compound & symmetry & theory & result \\
\hline
Li$_{2}$Se$_{2}$ & P6$_{3}$/mmc, No. 194 & r2SCAN+rVV10 & unit cell volume 153.1 Å³; number of atoms in the cell 8 \\
Cs$_{3}$AuI$_{2}$ & I4/mmm, No. 139 & rev-vdW-DF2 & unit cell volume 666.6 Å³; number of atoms in the cell 12; volume per atom 55.55 Å³ \\
ScGaN$_{2}$ & P3m1, No. 156 & PBE & conventional cell volume 52.90 Å³; number of formula units Z 1 \\
Ba$_{4}$Sr$_{2}$N$_{3}$H$_{3}$ & C2/m, No. 12 & HSE06 & cell volume 524.2 Å³; number of atoms in the cell 24 \\
AgTaS$_{3}$ & Cmcm, No. 63 & BEEF-vdW & cell volume V 385.2 Å³; number of atoms in the cell 20 \\
Ga4PAs3 & R3m & SevenNet-l3i5 (machine-learned potential) & unit cell volume (hexagonal axes, 24 atoms) 550.6 Å³ \\
SrMgZr$_{2}$N$_{4}$ & R$\bar{3}$m, No. 166 & r2SCAN & unit cell volume (hexagonal axes) 311.3 Å³; number of formula units Z 3; volume per atom 12.97 Å³ \\
ScZrFeSiGe & Cm, No. 8 & r2SCAN & cell volume V (Z = 4) 327.3 Å³; volume per atom 16.36 Å³ \\
InSeBr & P3m1, No. 156 & rev-vdW-DF2 & unit cell volume (Z = 1) 85.46 Å³; volume per atom 28.49 Å³ \\
Sc$_{2}$Se$_{2}$Te & I$\bar{4}$m2, No. 119 & SevenNet-0 (machine-learned potential) & volume of the unit cell 291.9 Å³; number of atoms in the cell 10; volume per atom 29.19 Å³ \\
C54 TiGe2 & Fddd & PBE & cell volume V 387.1 Å³; number of atoms in the cell 24 \\
RaSr$_{2}$PdO$_{5}$ & Immm, No. 71 & r2SCAN & cell volume 282.0 Å³; number of atoms in the cell 18; volume per atom 15.67 Å³ \\